DFT results

DFT (r2SCAN) predicts that Cd3HgS3Te (Pmm2) has a lowest optical phonon frequency at Γ (imaginary shown as negative) of 15.97 1/cm.